Within r2SCAN meta-GGA, orthorhombic NiPtSi (Pnma) is found to have a magnetic moment per formula unit of 0.00 μB.

Within r2SCAN meta-GGA, orthorhombic V₃Ir₂Pt₃ (Immm) is found to have a total spin moment per formula unit of 0.63 μB.

Within r2SCAN meta-GGA, orthorhombic Ti₃MnN (Cmcm) is found to have a magnetic moment per formula unit of 0.00 μB.

Within GGA-PBE, wurtzite MgTe (P63mc) is found to have a total spin moment of 0.00 μB/formula unit.

Within RPBE, CuZn2O3 (Cm) is found to have a total magnetic moment of 0.00 μB/formula unit.

Within r2SCAN+rVV10, hexagonal Cs₂Co₃Sb₃ (P6₃/mcm) is found to have a net magnetic moment of 0.00 μB/formula unit.

Within r2SCAN+U, rhombohedral Li₂V₅F₁₂ (R-3) (remark: the magnetic order is undecided) is found to have a magnetic moment of 3.00 μB per formula unit.

triclinic CsTiSn₂Cl₈ (P-1) was studied in r2SCAN+U+rVV10, where its magnetic moment equals 1.00 μB per formula unit.

Within WC, PtNi (R-3m) is found to have a magnetic moment of 0.98 μB/formula unit.

orthorhombic Cr₆Ru (Fmmm) was studied in r2SCAN meta-GGA, where its total magnetic moment equals 0.00 μB per formula unit.

Within PBEsol+SOC, tetragonal SmCoSi (P4/nmm) (remark: other calculations of this phase find no net moment) is found to have a total spin moment of 5.97 μB/formula unit.

cubic Ra₂LaFeO₆ (Fm-3m) was studied in r2SCAN+rVV10 (remark: not the ground state), where its total spin moment per formula unit equals 3.0 μB.

Within GGA-PBE, tetragonal Mn₄NiSb₂ (I4/mcm) is found to have a total spin moment per formula unit of 13.77 μB.

Within r2SCAN meta-GGA, Co3Pt2Ni (P3m1) (remark: another spin order may be lower) is found to have a magnetic moment per formula unit of 7.38 μB.

BaHfSeS2 (Pnma) was studied in r2SCAN meta-GGA, where its net magnetic moment equals 0.00 μB/formula unit.

hexagonal Na₂MgSn (P6₃/mmc) was studied in r2SCAN meta-GGA, where its magnetic moment per formula unit equals 0.00 μB.

Ba2TiVO6 (C2/c) was studied in PBE+U, where its magnetic moment equals 0.00 μB/formula unit.

Within r2SCAN+rVV10, trigonal CsLiSbCl₆ (P312) is found to have a total magnetic moment of 0.00 μB/formula unit.

monoclinic MnAu₆Ag₂ (C2/m) was studied in GGA-PBEsol, where its net magnetic moment per f.u. equals 4.26 μ_B.

Within HSE06 hybrid DFT, tetragonal U₂Cu₂In (P4/mbm) (remark: not the ground state) is found to have a total magnetic moment of 6.67 μB/formula unit.

monoclinic MnSnSe₄ (C2/m) was studied in v2-sregTM, where its total spin moment equals 2.92 μB/formula unit.

Within r2SCAN meta-GGA, tetragonal BaRh₄Ge₂Sb (P4/mmm) is found to have a net magnetic moment per f.u. of 0.00 μ_B.

triclinic KBiCu₂S₃ (P-1) was studied in r2SCAN+rVV10, where its total magnetic moment per formula unit equals 0.00 μB.

monoclinic Co₂Pt₂Ni₃ (C2/m) was studied in GGA-PBEsol, where its M_tot equals 6.30 μB per formula unit.